Computed values

Within r2SCAN meta-GGA, Ag3Pt [No. 166] is found to have a Pt 5d contribution to N(EF) in states per eV per Pt atom of 0.59 and an Ag 4d contribution to N(EF) in states per eV per Ag atom of 0.040.
Within r²SCAN with HSE06 band edges, a Tm atom occupying an Ag lattice site in Ag2F2O6Se2Zr [No. 64] (site 8d at 0.22 0 0, in equilibrium with the phases into which the crystal would decompose) (remark: further charges may be stable) is found to have a formation energy in the +2 charge state with the Fermi level at the valence band maximum of -0.64 eV, a formation energy in the +1 charge state with the Fermi level at the valence band maximum of 1.90 eV and a formation energy in the 0 charge state with the Fermi level at the valence band maximum of 3.91 eV.
AuBr7K2 [No. 139] was studied in r²SCAN+rVV10, where its energy separation between the two highest valence bands equals 0.00 eV.
The (331) surface of antifluorite Rb2Se [Fm-3m] (ending in Rb over Se, from the bulk band edges) was studied in r²SCAN+rVV10, where its surface electron affinity (EA) equals 1.50 eV.
Within r2SCAN meta-GGA, Ge2La3Ni [No. 62] is found to have a net magnetic moment μ of 0.15 μ_B/atom.
CaCoF4 [No. 65] was studied in r²SCAN+U, where its mean atomic spin moment of cobalt including its induced spin density equals 3 Bohr magnetons.
GeIrNi2 [No. 123] was studied in r2SCAN meta-GGA, where its Ni-site μ_spin magnitude (incl. SOC) equals 0.44 Bohr magnetons and its net spin magnetic moment including spin–orbit interaction equals 0.87 μB per formula unit.
B-Nb2O5 [C2/c] was studied in r2SCAN meta-GGA, where its pressure derivative of the highest mode frequency equals 2.3 cm-1/GPa, its Gruneisen parameter of the highest phonon mode equals 0.27, its minimum mode Grüneisen parameter for frequencies at or above 50 cm-1 equals -0.84 and its B equals 111 GPa.